Computed values

rhombohedral CaZn2Si [R-3m] was studied in DFT (PBEsol), where its volume per atom equals 19.4 Å³/atom.
Within r2SCAN+rVV10, tetragonal Rb2ZrI4Br2 [I4/mmm] is found to have a volume per atom of 39.1 Å³/atom.
Within DFT (PBEsol), rhombohedral Cd2Zn3Se3Te2 [R3m] (biaxially strained by +1% in the (11-20) plane) is found to have a volume per atom of 27.1 Å³/atom.
Within DFT (PBEsol), orthorhombic Ti2MoNi [Cmmm] is found to have a volume per atom of 14.3 Å³/atom.
Within DFT (PBEsol), orthorhombic Ag2CoGeSe4 [Pmn21] (remark: not the ground state) is found to have a volume per atom of 23.3 Å³/atom.
Within r2SCAN+U, GdNi2O4 [Fd-3m] is found to have a volume per atom of 11.9 Å³/atom.
β-Nb2C was studied in PET-OMat-S (machine-learned potential), where its volume per atom equals 14.3 Å³/atom.
MgZn10In [Pmmm] was studied in r2SCAN meta-GGA, where its volume per atom equals 16.5 Å³/atom.